[DFT-r2SCAN] niobium iron antimonide half-Heusler, neutral Fe vacancy, Fe-rich conditions: defect formation energy = 2.5 eV
[r2SCAN+U] Rb2NpI2Br4 (I4/mmm): mean Bader basin volume (Rb) = 33.0 Å³, mean Bader basin volume (Np) = 19.8 Å³, mean Bader basin volume (I) = 52.9 Å³, mean Bader basin volume (Br) = 42.9 Å³
[BEEF-vdW] Fe₂Co₂Ni₃ intermetallic (No. 65): density of states within about 0.2 eV of the Fermi level = 0.668 states/eV per atom, spin polarisation near the Fermi level = -55.23 %, largest spin moment on one atom = 2.671 μB
[DFT-PBEsol] Mg₂Na₂PSb (No. 99) (remark: without LO-TO splitting): top optical phonon = 317 cm⁻¹
[r2SCAN shifted to the HSE06 gap with spin–orbit coupling] Li3Tl2Br5 (C2/m): onset of direct absorption at 1 per μm = 3.92 eV, calculated onset above band gap = 0.35 eV, onset of direct absorption at 10 per μm = 4.28 eV, direct absorption at 589 nm = 0.00 per μm, efficiency of an ideal solar cell 0.5 μm thick by direct absorption = 0.1 %
[r2SCAN+rVV10] AsP₂ (No. 12): states at the Fermi level per eV per atom of its element (As 4s) = 0.011, states at the Fermi level per eV per atom of its element (As 4p) = 0.22, states at the Fermi level per eV per atom of its element (P 3p) = 0.036
[DFT-HSE06] B1 zirconium monocarbide, under biaxial strain of +1.5% in the (110) plane: lowest optical phonon at the zone centre (negative if imaginary) = 366.4 cm⁻¹
[DFT (LDA)] CaZnGa3 (I-4m2), (100) surface, 4.2 Å film: calculated band gap = 0.0 eV